Calculated properties

Task: estimate the r2SCAN+rVV10 result for P63/mmc SrCuAs(0001) on P63/mmc WSe2(0001).
Answer: work of separation (WoS) 0.60 J m-2, shortest interatomic distance across the interface 3.10 Å and interfacial dipole shift -2.24 eV

Task: estimate the r2SCAN+rVV10 result for barium zirconate (100) (Pm-3m) grown on magnesium tantalate (100) (P4<sub>2</sub>/mnm).
Answer: work of separation (WoS) 1.48 J m-2, shortest interatomic distance across the interface 1.83 Å and interfacial dipole shift -2.04 eV

Q: What does r2SCAN+rVV10 give for iridium(110) (Fm-3m) grown on neodymium antimonide (100) (Fm-3m), fit 2?
A: The work of separation (WoS) is 3.00 J m-2, the shortest interatomic distance across the interface is 2.62 Å and the contact potential is 1.09 eV.

Q: What does r2SCAN+rVV10 give for CdZnTe<sub>2</sub>(100) (P-4m2) [zincblende (110)] grown on copper gallium diselenide (110) (I-42d)?
A: The work of separation (WoS) is 0.315 J m-2, the shortest interatomic distance across the interface is 2.68 Å and the interfacial dipole shift is -0.367 eV.